Calculated properties

Q: What does r2SCAN give for Fe3GeSn2 (P6/mmm, No. 191)?
A: The unscreened Drude plasma energy is 4.54 eV, the smallest principal Drude plasma energy ħω_p is 4.13 eV, the lowest bulk plasmon energy is 15.74 eV, the quasi-static Q_LSPR (−ε1/ε2) at 633 nm is 0.09, the total solar absorptance of an opaque surface is 39 % and the VLT (10 nm film) is 28 %.

Task: estimate the r2SCAN result for Au5Ba2Ga4 (Fmmm, No. 69).
Answer: unscreened Drude plasma energy 4.43 eV, smallest principal Drude plasma energy ħω_p 3.38 eV, lowest bulk plasmon energy 9.45 eV, quasi-static Q_LSPR (−ε1/ε2) at 633 nm 0.46, total solar absorptance of an opaque surface 36 % and VLT (10 nm film) 29 %

Task: estimate the r2SCAN result for Au6Ga2Sn (C2/m, No. 12).
Answer: unscreened Drude plasma energy 6.83 eV, smallest principal Drude plasma energy ħω_p 5.42 eV, lowest bulk plasmon energy 10.29 eV, quasi-static Q_LSPR (−ε1/ε2) at 633 nm 1.0, total solar absorptance of an opaque surface 23 % and VLT (10 nm film) 25 %

Q: What does r2SCAN give for AlFeSc (Imma, No. 74)?
A: The unscreened Drude plasma energy is 3.80 eV, the smallest principal Drude plasma energy ħω_p is 3.11 eV, the lowest bulk plasmon energy is 15.51 eV, the quasi-static Q_LSPR (−ε1/ε2) at 633 nm is 0.15, the total solar absorptance of an opaque surface is 42 % and the VLT (10 nm film) is 29 %.

Task: estimate the r2SCAN result for MgNi4Zr (F-43m, No. 216).
Answer: unscreened Drude plasma energy 2.81 eV, lowest bulk plasmon energy 8.56 eV, quasi-static Q_LSPR (−ε1/ε2) at 633 nm 0.43, total solar absorptance of an opaque surface 37 %, VLT (10 nm film) 28 % and average imaginary part of the interband relative permittivity (800–2500 nm) 61

Q: What does r2SCAN give for NScZr3 (Pm-3m, No. 221)?
A: The unscreened Drude plasma energy is 3.41 eV, the lowest bulk plasmon energy is 6.83 eV, the total solar absorptance of an opaque surface is 44 %, the VLT (10 nm film) is 30 % and the average imaginary part of the interband relative permittivity (800–2500 nm) is 34.

Q: What does r2SCAN give for AuBa2In2 (C2/m, No. 12)?
A: The unscreened Drude plasma energy is 2.89 eV, the smallest principal Drude plasma energy ħω_p is 1.86 eV, the lowest bulk plasmon energy is 9.28 eV, the quasi-static Q_LSPR (−ε1/ε2) at 633 nm is 0.05, the total solar absorptance of an opaque surface is 47 % and the VLT (10 nm film) is 38 %.

Task: estimate the r2SCAN result for AlCa3Zn3 (Cmcm, No. 63).
Answer: unscreened Drude plasma energy 3.48 eV, smallest principal Drude plasma energy ħω_p 2.25 eV, lowest bulk plasmon energy 11.05 eV, quasi-static Q_LSPR (−ε1/ε2) at 633 nm 0.88, total solar absorptance of an opaque surface 32 % and VLT (10 nm film) 34 %